Compound; Symmetry; Functional; Result
Sc2CoNi3Si4; P-4m2; r2SCAN meta-GGA; "unit cell volume 135.6 Å³; number of formula units Z 1; volume per atom 13.56 Å³"
Na5TlC12(BH4)2; P-3m1; r²SCAN+rVV10; "unit cell volume 317.0 Å³; number of formula units Z 1"